{"compound": "Sb3O3(BO3)", "space_group": "P-1", "method": "HSE06", "energy of formation [eV per atom]": -1.58}
{"compound": "cubic ordered GaAs0.25P0.75", "space_group": "P-43m, #215", "method": "r2SCAN", "remark": "signs depend on the cell's orientation", "ions' part of the Pockels coefficient (r41) [pm/V]": -0.59}
{"compound": "monoclinic ordered Hf0.2Zr0.8Se2", "space_group": "C2/m, #12", "system": "atomically thin sheet, 2L", "method": "rVV10", "cleavage energy [J/m²]": 0.42}
{"compound": "Pt3GeBi5", "space_group": "P31m", "method": "r2SCAN+rVV10", "layer strain when freed [%]": -0.5, "layer spacing in the crystal [Å]": 5.96, "shortest contact between layers [Å]": 3.45}
{"compound": "monoclinic SnHgAg2Te2S2(20-1) slab", "space_group": "C2, #5", "method": "r2SCAN+rVV10", "remark": "perhaps lowered by a distortion", "surface energy [J/m²]": 0.42}
{"compound": "cubic CrCu6O8", "space_group": "Pm-3, #200", "method": "r2SCAN+U", "shear modulus [GPa]": 43.5, "Young's modulus [GPa]": 120, "Poisson ratio": 0.38, "density [g/cm³]": 5.95, "hydrostatic bulk modulus [GPa]": 170, "universal anisotropy index": 6.8}
{"compound": "monoclinic AlTlRbCsS4", "space_group": "C2, #5", "method": "r2SCAN", "volume [Å³ per atom]": 32.4}
{"compound": "NaCaMn2(HPO4)2(PO4)", "space_group": "C2/c", "system": "at 600 K", "method": "r2SCAN+U", "lattice thermal conductivity [W/(m K)]": 1.6, "isotopically pure lattice thermal conductivity [W/(m K)]": 1.6, "lattice thermal conductivity in 100 nm grains [W/(m K)]": 1.5, "lattice thermal diffusivity [mm²/s]": 0.52, "isochoric heat capacity [MJ/(m³ K)]": 3.07, "heat capacity weighted anharmonic linewidth percent of frequency": 7.4}
{"compound": "rhombohedral Y8CAs3S3", "space_group": "R-3m, #166", "method": "r2SCAN", "absorption of a small sphere in water (400 to 700 nm) [μm²/μm³]": 12, "absorption of a small sphere in water (700 to 1350 nm) [μm²/μm³]": 19}
{"compound": "monoclinic Nd3KTe8", "space_group": "P21/c, #14", "method": "r2SCAN+rVV10", "electron density of states mass [m_e]": 0.71, "effective density of conduction states at 300 K [per cm³]": 1.5e+19, "distance to the next conduction band [eV]": 0.00, "hole mass [m_e]": 0.31, "hole density of states mass [m_e]": 2.2, "effective density of valence states at 300 K [per cm³]": 8.4e+19}
{"compound": "SrCa5S6", "space_group": "C2/m", "system": "Co on Ca's site, site 4h at 0 0.17 0.5, in the growth that favours it most", "method": "r2SCAN with HSE06 band edges", "formation energy with Fermi level at valence band top (charge +2) [eV]": 0.86, "formation energy with Fermi level at valence band top (charge +1) [eV]": 0.99, "formation energy with Fermi level at valence band top (charge 0) [eV]": 1.35, "formation energy with Fermi level at valence band top (charge -1) [eV]": 3.49}
{"compound": "tetragonal Ni3La2Sb4", "space_group": "P-4m2, #115", "method": "r2SCAN", "states at the Fermi level [per eV per atom]": 0.44}